Computed values

Sc2Zn6Si3 (P-62m) by DFT (r2SCAN) -> unit cell volume 177.8 Å³, number of formula units Z 1
HfMo2CrN4 (P3m1) by SevenNet-0 (machine-learned potential) -> unit cell volume (Z = 1) 81.84 Å³
La2Ag2Al (Immm) by HISS -> unit cell volume (10 atoms) 260.2 Å³
RuPtGeSi (P21) by DFT (PBE) -> unit cell volume 124.7 Å³, number of formula units Z 2
Ba4Hf3Se10 (I4/mmm) by DFT (PBEsol) -> unit cell volume (Z = 2) 970.5 Å³, volume per atom 28.54 Å³
LuPb2 (I4/mmm) by r²SCAN+SOC -> unit cell volume (6 atoms) 166.7 Å³, volume per atom 27.78 Å³
Hf3TaRh2 (P4/mmm) by hybrid DFT (HSE06) -> unit cell volume (6 atoms) 108.6 Å³
Fe3ScO6 (Ia-3) by r²SCAN+U -> unit cell volume 864.8 Å³, number of atoms in the cell 80, volume per atom 10.81 Å³